First-principles data

DFT (r2SCAN) gives NiAs-type MnSb in P63/mmc, No. 194 a cell volume V (Z = 2) of 86.44 Å³.
DFT (r2SCAN) predicts that AlHf4N3 in P63/mmc, No. 194 has a cell volume V of 217.8 Å³ and a number of formula units Z of 2.